[G₀W₀@r²SCAN] olivine-type Ca2GeO4: theoretical Eg,dir − Eg (G0W0, no excitonic effects) = 0.15 eV